Simulation summary

| Formula | Space group | Functional | Result |
|---|---|---|---|
| ordered Hg0.5Zn0.5Te | Pmn21 | r²SCAN+rVV10 | field gradient Vzz (Zn) -0.61 ×10²¹ V/m²; field gradient's asymmetry (Zn) 0.75; quadrupole coupling size (Zn) 1.81 MHz; highest NQR line (Zn) 0.498 MHz |
| Rb2TaI2Br4 | Fmmm | r²SCAN+rVV10 | field gradient Vzz (Rb) 1.26 ×10²¹ V/m²; field gradient's asymmetry (Rb) 0.61; quadrupole coupling size (Rb) 4.06 MHz; highest NQR line (Rb) 2.15 MHz; field gradient Vzz (Ta) 14.1 ×10²¹ V/m²; field gradient's asymmetry (Ta) 0.70 |
| CsTl2InCl6 | R-3 | r²SCAN+rVV10 | field gradient Vzz (Cs) 8.18 ×10²¹ V/m²; field gradient's asymmetry (Cs) 0.00; quadrupole coupling size (Cs) 0.678 MHz; highest NQR line (Cs) 0.145 MHz; field gradient Vzz (Tl) -0.39 ×10²¹ V/m²; field gradient's asymmetry (Tl) 0.00 |
| Y6P2TeSe3 | C2/m | DFT-r2SCAN | field gradient Vzz (P) 0.41 ×10²¹ V/m²; field gradient's asymmetry (P) 0.54; field gradient Vzz (Te) 2.77 ×10²¹ V/m²; field gradient's asymmetry (Te) 0.38 |
| pyrochlore samarium dititanate | - | DFT-r2SCAN | field gradient Vzz (Ti) 3.37 ×10²¹ V/m²; field gradient's asymmetry (Ti) 0.00; quadrupole coupling size (Ti) 20.1 MHz; highest NQR line (Ti) 4.31 MHz |
| LiTlHPO3 | C2 | r²SCAN+rVV10 | field gradient Vzz (Li) -0.025 ×10²¹ V/m²; field gradient's asymmetry (Li) 0.94; quadrupole coupling size (Li) 0.024 MHz; highest NQR line (Li) 0.014 MHz; field gradient Vzz (Tl) -6.71 ×10²¹ V/m²; field gradient's asymmetry (Tl) 0.60 |
| Cs6CaCl8 | R-3 | r²SCAN+rVV10 | field gradient Vzz (Cs) 3.53 ×10²¹ V/m²; field gradient's asymmetry (Cs) 0.41; quadrupole coupling size (Cs) 0.293 MHz; highest NQR line (Cs) 0.062 MHz; field gradient Vzz (Ca) 0.29 ×10²¹ V/m²; field gradient's asymmetry (Ca) 0.00 |
| ScZrNS | R3m | DFT-r2SCAN | field gradient Vzz (S) 2.55 ×10²¹ V/m²; field gradient's asymmetry (S) 0.00; quadrupole coupling size (S) 4.28 MHz; highest NQR line (S) 2.14 MHz |